Calculated properties

| Crystal | Symmetry | Functional | r2SCAN first phonon gap ω_top/ω_bottom (no gap = 1) | r2SCAN zero-point vibrational energy [meV/atom] | r2SCAN vibrational entropy at 298 K [J/(mol K)] |
|---|---|---|---|---|---|
| half-Heusler MgAuSn | F-43m | r2SCAN, harmonic | 1.08 | 25.3 | 117.3 |
| tetragonal bismuth oxide fluoride (BiOF) | I-4 | r2SCAN, harmonic | 1 | 43.0 | 94.2 |